Calculated properties

Pd3Pt2 (space group I4/mmm) by DFT (r2SCAN) → absolute local spin moment on Pd including SOC 0.26 μB, absolute local spin moment on Pt including SOC 0.25 μB, total spin moment (SOC included) 1.23 μB per formula unit
SrCmIO6 (space group P-31c) by DFT (r2SCAN) → Cm-site μ_spin magnitude (incl. SO coupling) 6.21 μB